Computed values

- Sc<sub>6</sub>ReO<sub>12</sub> (No. 148), neutral helium interstitial, 38 atoms per supercell: r²SCAN50 calculated energy separation between the highest filled and lowest empty states 5.082 eV, total magnetic moment per cell 2 μ_B, maximum local spin moment 0.584 μ_B
- RbInBiH (No. 160), bismuth-site germanium, 1 of 8 replaced: DFT-LDA calculated energy separation between the highest filled and lowest empty states 0.000 eV
- Ag3CuF8 (R-3m), neutral Cu-on-Ag antisite, 24-atom cell: HSE calculated energy separation between the highest filled and lowest empty states 0.000 eV, total magnetic moment per cell 0.000 μ_B, maximum local spin moment 1.173 μ_B
- cubic GaSb, gallium-site platinum, 1 of 16 replaced: GGA-PBEsol calculated energy separation between the highest filled and lowest empty states 0.000 eV
- Ta<sub>2</sub>Nb<sub>3</sub>V<sub>2</sub>N<sub>7</sub> (No. 156), nitrogen-site chlorine (site 4 of 7), 4.76% Cl substitution: MS-PBEl (remark: doubtful: the moment doesn't fit the electron count, so bands are partly filled on this k-mesh) calculated energy separation between the highest filled and lowest empty states 0.000 eV
- stannite Cu<sub>2</sub>ZnSiTe<sub>4</sub> (No. 121), silicon-site selenium, 1 of 4 replaced: vdW-DF3-opt1 calculated energy separation between the highest filled and lowest empty states 0.019 eV
- Zn<sub>2</sub>Sn<sub>2</sub>AsSb<sub>3</sub> (No. 5), tin-site lead, 1 of 8 replaced: PBEsol+D3(BJ) calculated energy separation between the highest filled and lowest empty states 0.000 eV
- Ga6Al2N3As5 (P1), neutral N vacancy (site 1 of 3), 32-atom cell: mBEEF calculated energy separation between the highest filled and lowest empty states 0.000 eV
- Ti<sub>2</sub>VO<sub>6</sub> (No. 136): HSE calculated energy separation between the highest filled and lowest empty states 2.230 eV, maximum local spin moment 0.844 μ_B